Computed values

r2SCAN meta-GGA run on hexagonal BaSr2Al5 (space group P63/mmc) finished: average Bader charge of Ba = 1.14 e, average Bader charge of Sr = 1.24 e, average Bader charge of Al = -0.72 e
r2SCAN meta-GGA run on cubic Cs2RbWBr6 (space group Fm-3m) finished: volumetric mass density = 4.410 g/cm3, mean nearest-neighbour (NN) spacing = 2.929 angstrom, cell parameter a = 11.52 angstrom, mean first-shell distance at the Br site = 2.561 angstrom
HSEsol run on tetragonal Cu2S finished: theoretical E_gap = 1.62 eV; vs experimental value: Cu2S (P21/c): band gap = 1.2 eV (indirect)
HSE06 hybrid DFT run on AgNiGaAl (space group P4mm) finished: lowest Γ-point phonon frequency excluding acoustic modes (imaginary reported as negative) = 67.27 cm^-1
the study of a defect (r2SCAN, against HSE06's band edges) run on cubic Zn3BeSe4 (space group P-43m), Cr substitutional on Zn finished: defect formation energy at mid-gap under the most favorable growth conditions = 0.73 eV
r2SCAN meta-GGA run on MnNiV2O7 (space group C2), -4.5% uniaxial strain along [001] (remark: not the ground state) finished: cell volume per atom = 11.9 Å3/atom
r2SCAN meta-GGA run on orthorhombic LaAgSn (space group Pnma) finished: formation energy = -0.71 eV atom⁻¹
r2SCAN meta-GGA run on orthorhombic RbScGaF7 (space group Imma) finished: cell volume per atom = 13.4 Å3/atom
r2SCAN+rVV10 run on I4/m Nb5Te4(100)/Cm AlGa3N4(010) [wurtzite (11-20)] finished: shortest interatomic distance across the interface = 2.91 angstrom, interfacial dipole energy = -0.52 eV
DFT (PBEsol) run on trigonal NbWTiC3 (space group P3m1) finished: lowest Γ-point phonon frequency excluding acoustic modes (imaginary reported as negative) = 77.87 cm^-1
HSE06 hybrid DFT run on rhombohedral Ba3Sc4O9 (01-12) (space group R-3m), terminated by a half-occupied layer of BaO, with O beneath, from the bulk band edges finished: surface IP = 5.01 eV
r2SCAN+rVV10 run on Pnma PtSi(101) on P-4m2 InGaAs2(112) [zincblende (110)] (remark: this method failed a lab check: work of separation) finished: ideal work of separation (W_sep) = 1.36 J m-2
r2SCAN+U run on rhombohedral InUCl6 (space group R-3) finished: electron band mass = 26.00 mₑ
r2SCAN meta-GGA run on HfAlB4 (space group Immm) finished: real part of the dielectric constant at a wavelength of 633 nm = 3.9, imaginary part of the dielectric constant at a wavelength of 633 nm = 18
DFT (PBEsol) run on tetragonal Nb2WCrC2 (110) (space group P4mm), 11.1 Å thick film finished: DOS near EF (about ±0.2 eV) = 0.653 states/eV per atom
r2SCAN meta-GGA run on ScMn2SiC (space group Cmcm) finished: absorptive part of the interband relative permittivity at 3 eV = 12, absorptive part of the interband relative permittivity at 5 eV = 9.2